Compound; Space group; System; Functional; Remark; Directionally averaged κL at 300 K (BTE, r2SCAN+U) [W/m·K]; r2SCAN+U BTE phonon thermal conductivity κph in the direction of poorest heat conduction at 300 K [W/m·K]; Lattice thermal conductivity anisotropy κ_max/κ_min at 300 K (r2SCAN+U, BTE); Average lattice thermal conductivity at 300 K for a grain size of 50 nm (r2SCAN+U) [W/m·K]
PtNiCdO4; P4122; temperature: 300, grain: 50; Boltzmann equation in r2SCAN+U; without scattering by spins; 13.92; 13.11; 1.19; 4.5